At the PBEsol level, PbMn2O6 (space group P-31m) (remark: not the ground state) shows a lowest optical phonon at the zone centre (negative if imaginary) of 116.0 cm⁻¹.
According to PBEsol, Bi$_3$CdN (space group Pm$\bar{3}$m) has a lowest optical phonon at the zone centre (negative if imaginary) of -119.6 cm⁻¹.